DFT results

## Ta2TiSi2 (P4/mbm, tetragonal)
r²SCAN results
states at the Fermi level per eV per atom of its element (Ti 3d): 0.49
states at the Fermi level per eV per atom of its element (Ta 5d): 0.25
states at the Fermi level per eV per atom of its element (Si 3p): 0.046

## M'-GdTaO4(010) covered by titanium dioxide (101) (I41/amd)
r2SCAN+rVV10 with HSE06 band edges results
remark: 4f levels left out
valence offset (film less substrate): 0.257 eV
conduction offset (film less substrate): -1.75 eV